DFT results

Q: What does SevenNet-0 (machine-learned potential) give for PbMnSr (space group P4/nmm, tetragonal) (remark: not the ground state)?
A: The unit cell volume (6 atoms) is 176.4 Å³ and the volume per atom is 29.40 Å³.

Task: estimate the SevenNet-l3i5 (machine-learned potential) result for NaCl-type lanthanum nitride.
Answer: unit cell volume (8 atoms) 149.5 Å³

Q: What does r2SCAN+rVV10 give for HgGa2Se4 (space group I-42m)?
A: The unit cell volume is 353.6 Å³ and the number of atoms in the cell is 14.

Task: estimate the DFT (r2SCAN) result for manganese monosilicide (space group P2₁/c, monoclinic).
Answer: unit cell volume 93.76 Å³, number of atoms in the cell 8 and volume per atom 11.72 Å³

Task: estimate the DFT (r2SCAN) result for BaSrBiSbO6 (space group F-43m).
Answer: unit cell volume (Z = 4) 620.3 Å³

Q: What does DFT (r2SCAN) give for Rh₃Ru₃Ge₈ (space group C2, monoclinic)?
A: The unit cell volume (28 atoms) is 441.3 Å³ and the volume per atom is 15.76 Å³.

Task: estimate the rVV10 result for GeAsSe (space group Pnna, orthorhombic).
Answer: unit cell volume 639.9 Å³ and number of atoms in the cell 24

Q: What does DFT (r2SCAN) give for MnHf2TaN5 (space group P1)?
A: The unit cell volume (9 atoms) is 113.9 Å³ and the volume per atom is 12.66 Å³.

Task: estimate the vdW-DF-cx result for Mg₆Ni₃RhCo₂ (space group Immm, orthorhombic).
Answer: unit cell volume 330.6 Å³, number of formula units Z 2 and volume per atom 13.78 Å³

Q: What does DFT (r2SCAN) give for Fe₂As₂O₇ (space group P1, triclinic)?
A: The unit cell volume (Z = 1) is 165.4 Å³ and the volume per atom is 15.04 Å³.

Q: What does DFT (r2SCAN) give for Cs3CdO2(NO3) (space group P-1)?
A: The unit cell volume is 443.8 Å³ and the number of atoms in the cell is 20.

Q: What does DFT (LDA) give for MoWN₂ (space group P6₃/mmc, hexagonal)?
A: The unit cell volume is 77.87 Å³ and the number of atoms in the cell is 8.

Q: What does DFT (r2SCAN) give for InPt₆ (space group R3̄, rhombohedral)?
A: The unit cell volume (hexagonal axes) is 337.4 Å³ and the number of formula units Z is 3.

Q: What does SevenNet-l3i5 (machine-learned potential) give for Cu₄NiIr (space group P4/mmm, tetragonal)?
A: The unit cell volume (Z = 1) is 73.34 Å³.

Task: estimate the r2SCAN+rVV10 result for manganese(III) hydroxide (space group Cc, monoclinic).
Answer: unit cell volume 214.5 Å³ and number of atoms in the cell 28

Task: estimate the DFT (r2SCAN) result for Hf3N2 (space group P-3m1).
Answer: unit cell volume 69.10 Å³, number of formula units Z 1 and volume per atom 13.82 Å³

Q: What does PET-OMAD-S (machine-learned potential) give for In₅N₂As₂Sb (space group R3m, rhombohedral)?
A: The unit cell volume (hexagonal axes) is 711.6 Å³ and the number of formula units Z is 3.

Q: What does rSCAN give for germanium?
A: The unit cell volume (8 atoms) is 182.9 Å³ and the volume per atom is 22.87 Å³.

Q: What does DFT (r2SCAN) give for LiMgMn2GeAs (space group Pmm2)?
A: The unit cell volume (6 atoms) is 113.3 Å³.

Task: estimate the DFT (PBE) result for In₂Ag₃Cd₃ (space group Fmmm, orthorhombic).
Answer: unit cell volume (Z = 4) 672.8 Å³

Task: estimate the DFT (LDA) result for AlGe₂Sb (space group I4̄2d, tetragonal).
Answer: unit cell volume 407.4 Å³ and number of formula units Z 4

Task: estimate the DFT (r2SCAN) result for Ni₅Co₆Lu₅ (space group Imm2, orthorhombic).
Answer: unit cell volume 1381 Å³ and number of formula units Z 6

Q: What does DFT (r2SCAN) give for RbV3O6(SeO3)2 (space group P63)?
A: The unit cell volume (Z = 2) is 503.6 Å³.

Task: estimate the DFT (r2SCAN) result for Mg₃BeSe₂Te₂ (space group Pmm2, orthorhombic).
Answer: unit cell volume (8 atoms) 217.3 Å³